Calculated properties

Formula; Space group; Theory; Remark; Result
Sr3Ti2VO9; C2/m, monoclinic; r2SCAN+U; has imaginary modes; "largest imaginary phonon frequency -44 cm⁻¹; maximum phonon frequency 841 cm⁻¹; frequency of the uppermost LO branch as q → 0 831 cm⁻¹"
Cs2LiCo(CN)6; Fm-3m, cubic; r²SCAN; has imaginary modes; "largest imaginary phonon frequency -28 cm⁻¹; maximum phonon frequency 2224 cm⁻¹"
SiO2; P6_322, hexagonal; r²SCAN; has imaginary modes; "largest imaginary phonon frequency -56 cm⁻¹; maximum phonon frequency 1290 cm⁻¹; frequency of the uppermost LO branch as q → 0 1290 cm⁻¹"
MgIn4S7; P-3m1; r2SCAN+rVV10; has imaginary modes; "largest imaginary phonon frequency -75 cm⁻¹; maximum phonon frequency 361 cm⁻¹; frequency of the uppermost LO branch as q → 0 361 cm⁻¹"
MgTiO3; I4/mcm, tetragonal; r²SCAN; has imaginary modes; "largest imaginary phonon frequency -268 cm⁻¹; maximum phonon frequency 975 cm⁻¹; frequency of the uppermost LO branch as q → 0 975 cm⁻¹"
SrC2O4·H2O; P-1; r²SCAN; has imaginary modes; "largest imaginary phonon frequency -191 cm⁻¹; maximum phonon frequency 3807 cm⁻¹; frequency of the uppermost LO branch as q → 0 3807 cm⁻¹"
Sr(NH2)2; I41/amd; r²SCAN; has imaginary modes; "largest imaginary phonon frequency -73 cm⁻¹; maximum phonon frequency 3466 cm⁻¹"
Ag2Cr3TaS8; R-3m; r²SCAN; has imaginary modes; largest imaginary phonon frequency -19 cm⁻¹